Simulation summary

Q: What does PBE give for Ni3Pd (Pmmn, no. 59)?
A: The cell volume V is 97.06 Å³ and the number of formula units Z is 2.

Task: estimate the r2SCAN result for PtGe2 (Fm-3m, no. 225).
Answer: unit-cell volume (12 atoms) 217.8 Å³ and volume per atom 18.15 Å³